{"formula": "TiPtNi2Si4", "sg": "Pm", "case": "-1% strain applied along the [001] axis", "xc": "r2SCAN", "longest Si–neighbour distance in the first coordination sphere [Å]": 2.647, "average transverse strain [%]": 0.362}